Computed values

Task: estimate the r²SCAN with the coupling to phonons result for tetragonal InNb4Zr2 in I4/mmm, #139.
Answer: electronic specific heat coefficient γ calculated with r2SCAN 42.50 mJ/(mol K²)